First-principles data

At the EAM (force field) level, intermetallic TiTa2Mo (P4/mmm, #123) shows an energy per atom referenced to the Fm-3m atomic arrangement of -2.278 meV/atom. At the DFT (PBEsol) level, intermetallic MgZrNi2 (P4/mmm, #123) (ordering with P4/mmm symmetry, 67% of pairs unlike) (remark: doubtful) shows an energy per atom referenced to the Fm-3m atomic arrangement of 68.73 meV/atom.